formula, space group, method, ΔHf [eV per atom]
Ti-Mo-Pd compound Ti6MoPd, "I4/mmm, No. 139", r2SCAN, -0.2
V-Rh-Pd compound V2RhPd8, "C2/m, No. 12", r2SCAN, -0.2